Computed values

Compound	Functional	Remark	Vibrational entropy at 300 K [k_B per atom]	Zero-point energy (ZPE) [meV/atom]
amorphous Al–Zr–Hf–O (16.6 at.% Al, 13.7 at.% Zr, 5.8 at.% Hf and 63.9 at.% O)	r2SCAN+rVV10	a learned potential made the glass	1.98	77.8
amorphous (In2O3)0.57(Ga2O3)0.43	r2SCAN+rVV10	a learned potential made the glass	2.54	64.7
amorphous Ge38Se34S28	r2SCAN+rVV10	a learned potential made the glass	4.31	33.8
amorphous W58Al21Zr21	r²SCAN	a learned potential made the glass	4.14	31.5
a-Sn<sub>0.31</sub>Ge<sub>0.28</sub>In<sub>0.22</sub>Ga<sub>0.19</sub>O<sub>1.795</sub>	r2SCAN+rVV10	a learned potential made the glass	2.37	70.8
amorphous Ge23Te29Se48	r2SCAN+rVV10	a learned potential made the glass	5.24	24.9
amorphous Ge14Sb37S49	r2SCAN+rVV10	a learned potential made the glass	4.46	32.3
amorphous Si83Ca17 oxynitride with 5% N	r2SCAN+rVV10	a learned potential made the glass	1.79	99.2
amorphous (SnO2)0.626(SiO2)0.257(In2O3)0.117	r2SCAN+rVV10	a learned potential made the glass	2.27	75.7
amorphous As13Se56S31	r2SCAN+rVV10	a learned potential made the glass	4.85	30.4
amorphous Zn66Si26W8 oxide	r2SCAN+rVV10	a learned potential made the glass	2.49	74.7
amorphous (PbO)0.526(BaO)0.421(Bi2O3)0.053	r2SCAN+rVV10	a learned potential made the glass	4.17	39.3
amorphous (Al2O3)0.582(Na2O)0.236(SiO2)0.182	r2SCAN+rVV10	a learned potential made the glass	1.92	85.3
amorphous (SiO2)0.56(CaO)0.341(P2O5)0.099	r2SCAN+rVV10	a learned potential made the glass	1.97	94.1
amorphous (SiO2)0.844(Al2O3)0.087(Na2O)0.069	r2SCAN+rVV10	a learned potential made the glass; the cells have voids	1.84	98.9
amorphous As11Sb10Se79	r2SCAN+rVV10	a learned potential made the glass	5.30	24.0
amorphous (SnO2)0.711(Ga2O3)0.111(SiO2)0.178	r2SCAN+rVV10	a learned potential made the glass	2.24	75.0
amorphous (Al2O3)0.418(GeO2)0.582	r2SCAN+rVV10	a learned potential made the glass	1.85	85.7
amorphous In17Sb12Te63Se8	r2SCAN+rVV10	a learned potential made the glass	5.94	17.8
amorphous Hf0.8Al0.11Zr0.09O1.439N0.337	r2SCAN+rVV10	a learned potential made the glass	2.36	69.9
amorphous Ge10Te83S7	r2SCAN+rVV10	a learned potential made the glass	5.89	19.5
amorphous Ge42Sb23Se35	r2SCAN+rVV10	a learned potential made the glass	4.88	25.8
amorphous Ge8As28Se59S5	r2SCAN+rVV10	a learned potential made the glass	4.91	27.8
amorphous Ge20Te74Se6	r2SCAN+rVV10	a learned potential made the glass	5.81	19.7